Calculated properties

Q: What does DFT-HSE06 give for Al<sub>4</sub>ZnAs<sub>4</sub>S (R3m) (-1.2% (0001) biaxial strain)?
A: The calculated minimum direct band gap is 2.276 eV, the directionally averaged hole effective mass (harmonic mean) is 0.330 m₀, the strain energy per atom is 3.384 meV per atom and the ⟨σ<sub>∥</sub>⟩ (tension positive) is -2.049 GPa.

Task: estimate the r2SCAN with HSE06 band edges result for fluorine-site oxygen in AgSbF<sub>6</sub> (Ia-3) (remark: further charges may be stable).
Answer: ZPL energy for electron capture by the 0 charge state 1.43 eV, E<sub>rel</sub> (e⁻ capture at q = 0) 0.89 eV, avg. phonon energy (e⁻ capture at q = 0) 55 meV and classical CC-diagram barrier to nonradiative electron trapping by a defect of charge 0 0.08 eV

Task: estimate the DFT-HSE06 result for the (010) surface of GaS<sub>2</sub> (P-1) (top layer S, then S and 2 Ga, from the bulk band edges).
Answer: valence band maximum below the vacuum level 5.83 eV

Q: What does optB86b-vdW give for Hf<sub>2</sub>ON (R-3m)?
A: The E<sub>form</sub> is -2.12 eV/atom.

Task: estimate the PBEsol+DMFT result for CrRbCl<sub>3</sub> (P-1) (remark: not the ground state).
Answer: largest screened d-shell local moment in the paramagnetic phase 3.937 μB and maximum equal-time d-shell moment 3.991 μB

Task: estimate the PBE0 result for SnAl<sub>2</sub>O<sub>5</sub> (Cmcm).
Answer: magnetic moment 0.00 μ_B/atom

Task: estimate the r2SCAN+rVV10 result for LiHSO<sub>4</sub> (P2<sub>1</sub>/c).
Answer: average partial charge on lithium by Bader partitioning 0.91 e, average partial charge on hydrogen by Bader partitioning 0.66 e, average partial charge on sulfur by Bader partitioning 4.10 e and average partial charge on oxygen by Bader partitioning -1.42 e

Q: What does DFT-r2SCAN give for CsCuF6 (R-3m)?
A: The electron DOS effective mass is 13 m₀, the effective density of states in the conduction band at 300 K is 1.2e+21 per cm³, the energy difference between the first and second conduction bands is 0.02 eV, the m<sub>h</sub>* is 7.1 m₀, the hole density-of-states effective mass is 12 m₀ and the effective density of states in the valence band at 300 K is 1e+21 per cm³.

Q: What does r2SCAN+rVV10 give for C24H20BNa (I-42m)?
A: The bulk-to-shear modulus ratio is 2.05, the longitudinal acoustic velocity is 3.90 km s⁻¹, the speed of sound (transverse waves) is 2.12 km s⁻¹, the average acoustic velocity is 2.37 km s⁻¹, the θ<sub>D</sub> is 328 K and the κ<sub>ph</sub>,min is 0.98 W/m-K.

Q: What does r2SCAN+U give for LaCe2O4I (P4/mmm)?
A: The principal EFG component V<sub>zz</sub> at the La site is -1.40 ×10²¹ V/m², the EFG asymmetry parameter η at the La site is 0.00, the magnitude of the La quadrupole coupling constant is 6.97 MHz, the maximum lanthanum nuclear quadrupole resonance (NQR) frequency is 1.49 MHz, the principal EFG component V<sub>zz</sub> at the O site is -1.15 ×10²¹ V/m² and the EFG asymmetry parameter η at the O site is 0.06.

Q: What does r2SCAN+rVV10 shifted to the HSE06 gap give for Ag2BeCl4 (I-42m)?
A: The direct absorption edge (α = 1 μm⁻¹) is 4.65 eV, the calculated onset–gap separation (E<sub>onset</sub> − E<sub>gap</sub>) is 0.93 eV, the direct absorption edge (α = 10 μm⁻¹) is 5.36 eV, the direct contribution to the absorption coefficient at 589 nm is 0.00 per μm and the ideal PCE at 0.5 μm absorber thickness (direct transitions only) is 0.0 %.

Q: What does r2SCAN with HSE06 band edges give for a Pt/6H-SiC(0001) Schottky junction (remark: this method failed its lab check)?
A: The n-type Schottky barrier is 1.67 eV and the p-type Schottky barrier is 1.24 eV.
When Pt on SiC (6H) is measured, the Schottky barrier for electrons is 1.31 eV ((0001) face, laterally homogeneous, extrapolated to n=1, I/V).

Task: estimate the r2SCAN+U result for FeRb<sub>2</sub>F<sub>4</sub> (I4/mmm).
Answer: average iron spin moment with its induced spin polarisation included 4 μB

Q: What does DFT-HSE06 give for AlB3O6 (Pnma)?
A: The calculated VBM–CBM gap is 7.47 eV.

Q: What does DFT-r2SCAN give for Nb2Rh9Zn (P4/mmm)?
A: The interband contribution to ε<sub>2</sub> at 0.5 eV is 68, the interband contribution to ε<sub>2</sub> at 0.75 eV is 57, the interband contribution to ε<sub>2</sub> at 1 eV is 60, the interband contribution to ε<sub>2</sub> at 1.25 eV is 57, the interband contribution to ε<sub>2</sub> at 1.5 eV is 46 and the interband contribution to ε<sub>2</sub> at 2 eV is 39.

Q: What does r2SCAN+rVV10 give for EuB<sub>6</sub> (Pm-3m)?
A: The E<sub>form</sub> is -0.56 eV/atom.

Task: estimate the DFT-PBEsol result for ZnPb<sub>3</sub>STe<sub>3</sub> (R3m) (cell parameters taken from Hg<sub>3</sub>ZnSTe<sub>3</sub>).
Answer: lowest q = 0 optical phonon frequency ν<sub>opt</sub> (minus sign if imaginary) -49.29 cm^-1

Task: estimate the DFT-PBEsol result for TlSe3Cl (R3m).
Answer: lowest q = 0 optical phonon frequency ν<sub>opt</sub> (minus sign if imaginary) -50.17 cm^-1

Task: estimate the optB88-vdW result for the (100) surface of GaNi<sub>2</sub>Pt (I-4m2) (7.5 Å thick film).
Answer: density of states within about 0.2 eV of the Fermi energy 1.280 states/eV per atom

Task: estimate the DFT-r2SCAN result for IrPtBaO<sub>6</sub> (P312).
Answer: unsigned on-site spin magnetic moment (Ir, w/ SOC) 0.88 μB and unsigned on-site spin magnetic moment (O, w/ SOC) 0.18 μB

Task: estimate the HSE12 result for the (100) surface of Fr<sub>2</sub>PoCl<sub>4</sub>Br<sub>2</sub> (I4/mmm) (7.7 Å thick film) (remark: doubtful: it includes the strain energy of another functional's geometry).
Answer: γ<sub>surf</sub> 0.07 J m-2

Q: What does DFT-r2SCAN give for Co<sub>6</sub>LiP<sub>4</sub> (P-6m2)?
A: The calculated VBM–CBM gap is 0.00 eV.

Task: estimate the r2SCAN with HSE06's shift result for non-crystalline Ge<sub>0.7</sub>Zr<sub>0.3</sub>O<sub>2</sub> (remark: a learned potential made the glass).
Answer: calculated Tauc gap 5.018 eV and index of refraction at 633 nm 1.817

Q: What does AM05 give for Y2SnGe (Amm2) (1 + 1 superlattice)?
A: The calculated VBM–CBM gap is 0.00 eV.

Task: estimate the HSE06+SOC result for Cu<sub>3</sub>TlSe<sub>2</sub> (C2/m).
Answer: undoped Seebeck coefficient at 300 K -142 μV K⁻¹, undoped Seebeck coefficient at 600 K -135 μV K⁻¹ and undoped Seebeck coefficient at 900 K -136 μV K⁻¹

Q: What does DFT-r2SCAN give for Cu2Al (I4/mmm)?
A: The per-atom electron population of the occupied Cu(3d) states is 9.7, the occupied Cu 3d band centre relative to E<sub>F</sub> is -3.73 eV, the per-atom electron population of the occupied Al(3p) states is 2.7 and the occupied Al 3p band centre relative to E<sub>F</sub> is -4.35 eV.

Task: estimate the DFT-r2SCAN result for Zn<sub>11</sub>Ca<sub>3</sub> (Immm).
Answer: compression modulus 63 GPa

Task: estimate the DFT-r2SCAN result for Mg2MnB6 (Pbam) (remark: metallic, and in good metals electrons carry most of the heat).
Answer: bulk-to-shear modulus ratio 1.11, longitudinal acoustic velocity 10.6 km s⁻¹, speed of sound (transverse waves) 6.78 km s⁻¹, average acoustic velocity 7.45 km s⁻¹, θ<sub>D</sub> 1069 K and κ<sub>ph</sub>,min 3.1 W/m-K

Task: estimate the DFT-r2SCAN result for Mo<sub>4</sub>InS<sub>8</sub> (F-43m).
Answer: average partial charge on indium by Bader partitioning 1.34 e, average partial charge on molybdenum by Bader partitioning 1.29 e and average partial charge on sulfur by Bader partitioning -0.81 e

Q: What does AM05 give for a neutral nitrogen vacancy in AuLaN (P4/nmm) (periodic cell with 24 atoms)?
A: The density of states within about 0.4 eV of the Fermi energy is 0.307 states/eV per atom.

Task: estimate the r2SCAN+U result for BaLa3Mn4O10 (Cc).
Answer: average partial charge on barium by Bader partitioning 1.54 e, average partial charge on lanthanum by Bader partitioning 2.11 e, average partial charge on manganese by Bader partitioning 1.52 e and average partial charge on oxygen by Bader partitioning -1.39 e

Q: What does DFT-HSE06 give for Si<sub>2</sub>CSn (Fmm2) (+1.5% (010) biaxial strain)?
A: The calculated VBM–CBM gap is 0.38 eV.